Computed values

| compound | symmetry | theory | mean atomic volume [Å^3/atom] |
|---|---|---|---|
| Na2Ba2O | Fd-3m | r²SCAN | 42 |